DFT results

| Compound | Symmetry | Case | Theory | Remark | Seebeck coefficient at 300 K and a carrier concentration of 1e+18 cm⁻³ [μV K⁻¹] | Seebeck coefficient at 300 K and a carrier concentration of 1e+19 cm⁻³ [μV K⁻¹] | Seebeck coefficient at 300 K and a carrier concentration of 1e+20 cm⁻³ [μV K⁻¹] | Seebeck coefficient at 300 K and a carrier concentration of 1e+21 cm⁻³ [μV K⁻¹] |
|---|---|---|---|---|---|---|---|---|
| YO(OH) | P21/m | holes | r²SCAN+SOC | - | 607 | 410 | 218 | 61 |
| MgZr(SO4)3 | R3c | electrons | r²SCAN+SOC | The electrons are so heavy that they may hop rather than move in bands, which the calculation assumes | -717 | -518 | -319 | -115 |